MgNb2O4 [P63/mmc]
functional: r²SCAN
high-frequency dielectric constant ε∞: 7.86
lowest optical phonon frequency at Γ: 29 cm-1
highest phonon frequency at Γ with the non-analytical term correction: 788 cm-1

GaY4TeSe2 [P2/m, no. 10]
functional: r2SCAN+rVV10
CIE 1976 lightness: 64
a* value: 2
b*: 7
CIELAB chroma C*: 7

NpNa3O4 [Fmmm, no. 69]
functional: r2SCAN+U
convex hull distance ΔE_hull: 0.0 meV atom⁻¹
theoretical density: 5.80 g/cm3

Rh2DyGe2 [I4/mmm, no. 139]
functional: r²SCAN
Vzz at the Rh nucleus: -1.80 ×10²¹ V/m²
asymmetry parameter of the electric field gradient at Rh: 0.00
Vzz at the Ge nucleus: 3.64 ×10²¹ V/m²
asymmetry parameter of the electric field gradient at Ge: 0.00
absolute value of the nuclear quadrupole coupling constant of germanium: 17.3 MHz
highest zero-field quadrupole resonance frequency of the Ge nuclei: 2.88 MHz

HfRbCsF4Br2 [P2/m, no. 10], 2:2 superlattice
functional: WC
remark: doubtful
directionally averaged hole effective mass (harmonic mean): 4.350 m0

Zn4B6O12Te (100) surface [I-43m, no. 217], half a layer of B termination above 2 Zn, from the bulk band edges
functional: HSE06
valence band maximum below the vacuum level: 8.37 eV

Fe3Mn3BaO11 [Cmcm, no. 63]
functional: r2SCAN+U
effective mass of electrons along the crystallographic a axis: 3.1 m0
effective electron mass in the b direction: 3.9 m0
electron effective mass along [001]: 4.0 m0

RhRu3 [P63/mmc, no. 194]
functional: r²SCAN
remark: metallic, and in good metals electrons carry most of the heat
Wiedemann–Franz electronic thermal conductivity at 300 K: 81 W/(m·K)
bulk modulus divided by modulus of rigidity: 1.83
longitudinal wave velocity: 6.74 km s⁻¹
transverse acoustic velocity: 3.79 km s⁻¹
average speed of sound: 4.22 km s⁻¹
θD: 527 K
minimum lattice thermal conductivity κ_min: 1.4 W/(m·K)

InZnKF6 [P-31c, no. 163]
functional: r²SCAN
convex hull distance ΔE_hull: 24 meV atom⁻¹
cohesive energy Ec: 3.92 eV per atom
theoretical density: 3.75 g/cm3

Ru3V3Si2 [R3m, no. 160]
functional: r²SCAN
Im ε_inter at ħω = 3 eV: 29
Im ε_inter at ħω = 5 eV: 13

GeRuSe [Pmn21, no. 31], free holes
functional: HSE06 + spin-orbit coupling
maximum power factor divided by relaxation time at 300 K: 37 ×10¹⁰ W/(m K² s)
maximum power factor divided by relaxation time at 600 K: 96 ×10¹⁰ W/(m K² s)
maximum power factor divided by relaxation time at 900 K: 130 ×10¹⁰ W/(m K² s)

ordered Mg0.5Cd0.5Te [Amm2, no. 38]
functional: r2SCAN+rVV10
hole effective mass along the b axis: 0.37 m0
mh* (∥ c): 0.94 m0
hole effective mass along the a axis: 2.7 m0

MoBa2O4 [Immm, no. 71]
functional: r2SCAN+U
single-crystal elastic constant C44: 47.9 GPa
single-crystal elastic constant C55: 41.6 GPa
single-crystal elastic constant C66: 65.4 GPa

Ag2InYBa2S2Se4 [C2/m, no. 12]
functional: HSE06
theoretical density: 5.783 g/cm3
mean nearest-neighbour (NN) spacing: 2.716 Å
lattice parameter a: 13.88 Å
unit-cell parameter b: 4.199 Å
cell length c: 10.59 Å
interaxial angle β in the conventional cell: 90.63 °

MgRb4As2 [R-3m, no. 166]
functional: r2SCAN+rVV10
convex hull distance ΔE_hull: 78 meV atom⁻¹
cohesive energy Ec: 2.13 eV per atom
theoretical density: 2.87 g/cm3

GaMnCa2O5 [Ima2, no. 46], neutral vacancy on the manganese sublattice (V_Mn), Mn-rich
functional: r2SCAN+U
formation energy without structural relaxation: 7.68 eV
ΔM_tot: -7 μB

Al2InBP4 [Cm, no. 8]
functional: PBEsol
remark: doubtful
me*: 0.47 m0

nickel(001) deposited on corundum-type gallium oxide (01−12)
functional: r2SCAN+rVV10
remark: this method failed a lab check: a work of adhesion's change between two substrates
interfacial cleavage energy: 1.99 J m-2
Wad (capped at 2γ_metal): 1.99 J m-2
θc: 109 °

AlW2Nb3 [P4/mmm, no. 123], lattice parameters set to V3W2Al values
functional: PBEsol
near-Fermi-level density of states (DOS, window half-width ≈ 0.2 eV): 0.583 states/eV per atom
Drude ħω_p (rms average over x, y and z): 5.041 eV
ωp (basal plane): 5.016 eV
Drude plasma frequency for light polarized along c: 5.093 eV
orientationally averaged ρλ figure of merit: 10.05 10⁻¹⁶ Ω m²
resistivity–mean free path product in the basal plane: 10.39 10⁻¹⁶ Ω m²

NbLiRb2Cl6 [C2/m, no. 12]
functional: r2SCAN+rVV10
Rb 4p electron count per atom (filled states): 6.0
occupied Rb 4p band center relative to the valence band maximum: -11.34 eV
Nb 4d electron count per atom (filled states): 3.7
Cl 3p electron count per atom (filled states): 5.6
occupied Cl 3p band center relative to the valence band maximum: -4.23 eV

NbLu3O7 [P-1, no. 2], free holes
functional: r2SCAN + spin-orbit coupling
Seebeck coefficient S at T = 600 K and doping concentration 1e+18 cm⁻³: 758 μV/K
Seebeck coefficient S at T = 600 K and doping concentration 1e+19 cm⁻³: 560 μV/K
Seebeck coefficient S at T = 600 K and doping concentration 1e+20 cm⁻³: 362 μV/K
Seebeck coefficient S at T = 600 K and doping concentration 1e+21 cm⁻³: 173 μV/K

MgGa9Al2 [P6/mmm]
functional: r²SCAN
absorption cross section per unit volume of a small sphere in water from 400 to 700 nm: 2.1 μm²/μm³
absorption cross section per unit volume of a small sphere in water from 700 to 1350 nm: 0.49 μm²/μm³

Au5MgGe [P4/mmm, no. 123]
functional: r²SCAN
plasma frequency: 7.45 eV
vF,rms: 10.9 ×10⁵ m/s
resistivity–mean free path product (ρλ): 10.2 ×10⁻¹⁶ Ω m²
minimum plasma frequency: 7.23 eV
maximum plasma energy ħω_p: 7.56 eV
product of resistivity and electron mean free path along the most favourable axis: 9.94 ×10⁻¹⁶ Ω m²

TiMnCoSn [F-43m]
functional: r²SCAN
absolute value of the spin moment μS at the Ti site (SOC included): 0.81 μB
absolute value of the spin moment μS at the Mn site (SOC included): 3.41 μB
absolute value of the spin moment μS at the Co site (SOC included): 1.63 μB
total spin moment M_spin with spin–orbit coupling (SOC): 3.97 μB per formula unit

Au2Sr3P4 [C2/m, no. 12]
functional: HSE06
computed band gap including spin-orbit coupling: 0.00 eV

Mo2HfO8 [P-3m1, no. 164], -1.2% biaxial strain parallel to (0001)
functional: vdW-DF2
computed lowest direct band-gap energy E_dir: 3.197 eV

AlTi2ScC [P4/mmm, no. 123]
functional: r²SCAN
scandium 3d density of states at the Fermi energy per eV per scandium atom: 0.49
titanium 3d density of states at the Fermi energy per eV per titanium atom: 1.03
aluminum 3p density of states at the Fermi energy per eV per aluminum atom: 0.015
carbon 2p density of states at the Fermi energy per eV per carbon atom: 0.045

Ru3AgO12 [R3c, no. 161], 99Ru Mössbauer resonance
functional: r²SCAN
δ(Ru) relative to metallic Ru: 0.91 mm/s
signed quadrupole coupling constant (QCC) of Ru: 0.46 mm/s
Vzz at the Ru nucleus: 5.98 ×10²¹ V/m²
asymmetry parameter of the electric field gradient at Ru: 0.83

ordered TaTe1.5S0.5 [P-1, no. 2]
functional: r2SCAN+rVV10
formation energy from the elements: -0.59 eV per atom

Al3Mn [I4/mmm, no. 139]
functional: PBEsol
ρ(300 K): 32.0 μΩ cm
measured: Al3Mn (phase not stated): resistivity = 500 μΩ cm

LiYSe2 [R-3m], electrons
functional: r2SCAN + spin-orbit coupling
maximum power factor divided by relaxation time at 300 K: 12 ×10¹⁰ W/(m K² s)
maximum power factor divided by relaxation time at 600 K: 32 ×10¹⁰ W/(m K² s)
maximum power factor divided by relaxation time at 900 K: 57 ×10¹⁰ W/(m K² s)

OsLaSi [P4/nmm, no. 129]
functional: r²SCAN
average Bader volume of La: 25.9 Å3
average Bader volume of Os: 20.8 Å3
average Bader volume of Si: 18.6 Å3